Al2Ag3Yb (Cmmm) by r2SCAN => theoretical band gap with spin-orbit coupling 0.00 eV
La2PtRhP2 (P-6m2) by SevenNet-l3i5 (machine-learned potential) => lowest optical phonon at the zone centre (negative if imaginary) 55.40 cm⁻¹
Al4P3N (Pm-3m) by r2SCAN => volume 14.3 Å³ per atom
IrU2C2 (I4/mmm), 193Ir Mössbauer spectroscopy by r2SCAN => isomer shift against Ir metal (Ir) 1.50 mm/s
orthorhombic SrCaSi(001)/CsCl-type TlCl(110) stack by r2SCAN+rVV10 => work of separation 1.15 J/m², shortest distance across 2.67 Å, interface dipole -0.95 eV
IrPb2Br8 (P-1) by r2SCAN+rVV10 => energy above hull 61 meV/atom, cohesive energy 2.99 eV/atom, density 5.80 g/cm³, formation energy with spin-orbit coupling -0.619 eV/atom
ordered LaTe0.75S0.25 (Cmmm) by r2SCAN+rVV10 => band centre from the Fermi level (filled shells, Te 5p) -3.84 eV, electrons per atom (filled shells, S 3p) 4.5, band centre from the Fermi level (filled shells, S 3p) -4.74 eV
bcc W(110)/tetragonal CrO2(110) stack, coincidence cell 2 by r2SCAN+rVV10 => work of separation 3.64 J/m², shortest distance across 1.83 Å, contact potential -1.01 eV
PtCo2V2 (P4/mbm) by r2SCAN => resistivity times mean free path along worst axis 38.1 ×10⁻¹⁶ Ω m²
ZnZrHf (Fmmm) by r2SCAN => resistivity times mean free path along worst axis 21.7 ×10⁻¹⁶ Ω m²
Sn2Pt2Ba (P21/m) by r2SCAN => interband ε2 (3 eV) 6.6, interband ε2 (5 eV) 6.9
NiVZr2 (P4/mmm) by r2SCAN => states at the Fermi level 1.15 per eV per atom